[DFT-PBE] VOCl in Pmmn: unit-cell volume = 112.5 Å³, number of atoms in the cell = 6
[vdW-DF2] PuCoC2 in Amm2, no. 38: unit-cell volume (8 atoms) = 107.8 Å³
[SOGGA] U2SbN2 in I4/mmm: unit-cell volume (Z = 2) = 173.2 Å³, volume per atom = 17.32 Å³
[DFT (r2SCAN)] Tl2TiO3 in P-1, no. 2: unit-cell volume (12 atoms) = 229.9 Å³, volume per atom = 19.16 Å³
[DFT-PBE] TiMoCo4 in F-43m, no. 216: unit-cell volume = 289.7 Å³, number of atoms in the cell = 24
[DFT (LDA)] anatase TiO2 in I4_1/amd, no. 141: unit-cell volume (12 atoms) = 132.2 Å³
[DFT-PBEsol] LiZrIrPb in F-43m, no. 216: unit-cell volume = 274.4 Å³, number of atoms in the cell = 16
[DFT (r2SCAN)] Sr2ZnGe2O7 in P-421m: unit-cell volume (24 atoms) = 354.2 Å³
[DFT (r2SCAN)] TaW in R-3m: unit-cell volume (hexagonal axes) = 104.5 Å³, number of formula units Z = 3
[DFT-PBEsol] UBi in Fm-3m, no. 225: unit-cell volume (8 atoms) = 243.5 Å³
[r²SCAN+U] SrFe3(P2O7)2 in P21/c: unit-cell volume (44 atoms) = 522.3 Å³
[Stillinger-Weber (force field)] sphalerite-type CdSe: unit-cell volume = 221.5 Å³, number of formula units Z = 4